Compound	Space group	Method	DOS at EF [per eV per atom]
Bi₃Y₄P	No. 65	r2SCAN+rVV10	0.13
U₃AgCs₂S₈	No. 8	r2SCAN+rVV10	0.11
Hf6Ge2B	P-62m	DFT-r2SCAN	0.41
URhNaSe₃	No. 63	DFT-r2SCAN	0.39
Ca3CuIn3Sn2	P-62m	DFT-r2SCAN	0.23
LaInSn2	P4/mmm	DFT-r2SCAN	0.46
Zn₂AuZr₂	No. 127	DFT-r2SCAN	0.56
Sc₃SiC	No. 63	DFT-r2SCAN	0.44
Ga₃Zr₆C₂N	No. 12	DFT-r2SCAN	0.22
ZnPdHf₂	No. 123	DFT-r2SCAN	0.77
AlGa₂Mo₁₂Si	No. 47	DFT-r2SCAN	0.47
Al₂Ti₆O	No. 225	DFT-r2SCAN	0.12